Simulation summary

We ran r2SCAN on Bi3GaPd12 (No. 123) and found that its net magnetic moment is 0.00 μB per formula unit.

When Al6MnC4 (No. 164) is calculated with r2SCAN, the magnetic moment per formula unit is 0.00 μB.

When PtCoMnZr (No. 216) is calculated with r2SCAN, the total spin moment is 6.0 μB/formula unit.

We ran r2SCAN on C15 Fe2La (No. 227) and found that its total spin moment is 4.10 μB per formula unit.

We ran r²SCAN+rVV10 on BiNi2S (No. 42) and found that its total spin moment is 0.00 μB per formula unit.

When VSe2 (No. 164) is calculated with LDA (VWN) (remark: not the ground state), the total spin moment is 0.00 μB/formula unit.

When HfTaSe4 (C2/m) is calculated with r2SCAN, the net magnetic moment per f.u. is 0.00 μB.

We ran r2SCAN on SnY3C (No. 221) and found that its magnetic moment is 0.00 μB/formula unit.

We ran r²SCAN+rVV10 on K3SbSe4 (No. 36) and found that its total magnetic moment per formula unit is 0.00 μB.

When α-quartz-type FePO4 is calculated with PBE0 (remark: not the ground state), the net magnetic moment is 5.00 μB per formula unit.

We ran r2SCAN on NbMo5Si2 (P-4m2) and found that its magnetic moment is 0.00 μB/formula unit.

When Nb2TiSr3O10 (No. 63) is calculated with PBEsol, the net magnetic moment per f.u. is 0.00 μB.

We ran r2SCAN on Ti11BiN11 (No. 139) and found that its total magnetic moment is 0.00 μB/formula unit.

We ran r²SCAN+U on Ti2FeO6 (No. 136) and found that its magnetic moment is 0.00 μB per formula unit.

We ran r2SCAN on BiPb2KSe4 (No. 166) and found that its net moment per formula unit is 0.00 μB.

We ran r2SCAN on orthorhombic MnGdO3 and found that its net magnetic moment is 3.0 μB/formula unit.